Simulation summary

DFT (r2SCAN) gives intermetallic Ti4Mn3Ru [P4/mmm, #123] an absorption of a small sphere in water (400 to 700 nm) of 10 μm²/μm³ and an absorption of a small sphere in water (700 to 1350 nm) of 5.3 μm²/μm³.

DFT (r2SCAN) gives Zr7Ni3 [P63mc] an absorption of a small sphere in water (400 to 700 nm) of 15 μm²/μm³ and an absorption of a small sphere in water (700 to 1350 nm) of 4.3 μm²/μm³.

DFT (r2SCAN) gives the lanthanum rhodium phosphide La4Rh8P9 [Cmcm, #63] an absorption of a small sphere in water (400 to 700 nm) of 14 μm²/μm³ and an absorption of a small sphere in water (700 to 1350 nm) of 5.0 μm²/μm³.

DFT (r2SCAN) predicts that the zirconium rhodium nitride Zr4RhN2 [Cmcm, #63] has an absorption of a small sphere in water (400 to 700 nm) of 18 μm²/μm³ and an absorption of a small sphere in water (700 to 1350 nm) of 4.5 μm²/μm³.